We ran r2SCAN on Al3 Ca2 Pt4 Zn1 in P-4m2 and found that its worst-axis resistivity scaling figure of merit ρ0 × λ is 24.2 ×10⁻¹⁶ Ω m².